First-principles data

orthorhombic FeNi3 (Cmmm, no. 65) | r2SCAN | unit cell volume: 86.88 Å³ | number of formula units Z: 2
triclinic Au2O5TiZr (P1, no. 1) | r2SCAN+U | cell volume V: 997.2 Å³ | number of atoms in the cell: 72
tetragonal Al2CuRh (P4/mmm, no. 123) | PET-OMat-S (machine-learned potential) | unit cell volume: 53.73 Å³ | number of formula units Z: 1
orthorhombic Ge2Hf2NbTa (Immm, no. 71) | SevenNet-l3i5 (machine-learned potential) | unit-cell volume: 219.6 Å³ | number of formula units Z: 2
tetragonal PbS4Zn3 (I-42m, no. 121) | r2SCAN | volume of the unit cell (Z = 2): 364.8 Å³
tetragonal HfMgPt4Zn2 (P4/mmm, no. 123) | GAM | conventional cell volume (8 atoms): 129.2 Å³
trigonal AsCsGe (P3m1, no. 156) | r2SCAN+D3(BJ) | cell volume V (Z = 1): 92.09 Å³
Cs2PbCl4Br2 (I4/mmm) | HSE06 | cell volume (18 atoms): 650.0 Å³
orthorhombic As3Ga5In3N5 (Pmm2, no. 25) | r2SCAN | cell volume (Z = 1): 266.9 Å³
MgPbSn4SeS5 (Pm) | PBEsol | conventional cell volume: 284.0 Å³ | number of formula units Z: 1
hexagonal Sc2Si (P-62m, no. 189) | OFR2 | cell volume (9 atoms): 179.3 Å³
tetragonal Au3BaGe (I4mm, no. 107) | r2SCAN | cell volume V (10 atoms): 234.8 Å³
trigonal AlMgPb2Y (P3m1, no. 156) | PET-OMat-S (machine-learned potential) | unit cell volume: 138.8 Å³ | number of atoms in the cell: 5
orthorhombic MoPdPt (Imm2, no. 44) | EAM (force field) | unit cell volume (Z = 2): 92.82 Å³
rhombohedral Li2O6SbTa (R3, no. 146) | PBE | unit cell volume (hexagonal axes): 351.9 Å³ | number of formula units Z: 3
tetragonal CuGeO2 (P4/nmm, no. 129) | PBE | volume of the unit cell: 116.9 Å³ | number of atoms in the cell: 8
Mg2SnO4 (Pbam) | PBEsol | volume of the unit cell: 156.2 Å³ | number of formula units Z: 2 | volume per atom: 11.15 Å³
AlSb (F-43m) | LDA | volume of the unit cell (Z = 4): 227.6 Å³
orthorhombic AsAu8Cs2P3Rb2 (C222, no. 21) | PBEsol | cell volume V: 1024 Å³ | number of formula units Z: 2
stishovite (silica) | SevenNet-l3i5 (machine-learned potential) | volume of the conventional unit cell (Z = 2): 48.25 Å³ | volume per atom: 8.042 Å³
cubic AsCu3S4 (P-43m, no. 215) | HSE12 | unit cell volume (Z = 1): 147.3 Å³
trigonal Ba2F11Mn2 (P32, no. 145) | r2SCAN+U | volume of the conventional unit cell (45 atoms): 661.5 Å³ | volume per atom: 14.70 Å³
TiRh6Al5 (Cmmm) | r2SCAN | cell volume V: 323.5 Å³ | number of formula units Z: 2
tetragonal Co7Ni (P4/nmm, no. 129) | r2SCAN | unit cell volume: 172.5 Å³ | number of atoms in the cell: 16
tetragonal BeTe2Zn (P-4m2, no. 115) | r2SCAN+D3(BJ)-ATM | cell volume: 100.7 Å³ | number of formula units Z: 1 | volume per atom: 25.16 Å³
monoclinic H4K2O6Te (C2/c, no. 15) | r2SCAN+rVV10 | unit cell volume: 657.8 Å³ | number of formula units Z: 4 | volume per atom: 12.65 Å³
orthorhombic O6PbSnSrTi (Pmm2, no. 25) | LDA | unit cell volume: 125.1 Å³ | number of formula units Z: 1
monoclinic Cu3Se4 (C2/m, no. 12) | r2SCAN | unit-cell volume (Z = 2): 261.0 Å³
orthorhombic AsHgP (I212121, no. 24) | PET-OMAD-S (machine-learned potential) | volume of the conventional unit cell: 282.3 Å³ | number of formula units Z: 4
orthorhombic CuHfNaSe3 (Pnma, no. 62) | r2SCAN | cell volume V: 534.2 Å³ | number of formula units Z: 4
cubic BaO3W (Pm-3m, no. 221) | r2SCAN | unit cell volume: 66.03 Å³ | number of atoms in the cell: 5
monoclinic C3CaCd2N6 (C2/m, no. 12) | r2SCAN | unit cell volume (24 atoms): 328.2 Å³ | volume per atom: 13.67 Å³